1. double perovskite LiBa2ReO6: a learned potential, quasi-harmonic to first order, at constant pressure, on a structure that the potential relaxed and DFT didn't heat capacity at constant pressure at 300 K by a learned potential 205 J/(mol K)
2. Ir4Co8NiPt [C2]: PBEsol+DMFT electronic heat capacity coefficient γ 157.6 mJ/(mol K²)
3. Hf2MoSiC4 [P3m1]: PBEsol+DMFT electronic heat capacity coefficient γ 5.240 mJ/(mol K²)
4. Ru2HfSn [P4/mmm]: r²SCAN energy above hull 67 meV/atom, cohesive energy 6.17 eV/atom, states at Fermi level 0.05 per eV per atom, unenhanced Sommerfeld coefficient 0.48 mJ/(mol K²), density 12.62 g/cm³, formation energy with spin-orbit coupling -0.618 eV/atom